* tetragonal Ni2FeScC (P4/mmm): r2SCAN unscreened intraband plasma energy 3.23 eV, lowest unscreened intraband plasma energy over electric-field directions 3.04 eV, lowest-energy plasmon 10.63 eV, percentage of solar radiation absorbed by an opaque slab 50 %, visible transmittance T_vis at a film thickness of 10 nm 31 %, width of the photon-energy range with hyperbolic dispersion 0.00 eV